With rev-vdW-DF2, we obtain for MnGeO2 [P4/nmm] (remark: another spin order may be lower) a total magnetic moment per formula unit of 3.97 μB.

Calculations on Si2O3(OH)2 [Ccc2] with DFT (r2SCAN) yield a total magnetic moment per formula unit of 0.00 μB.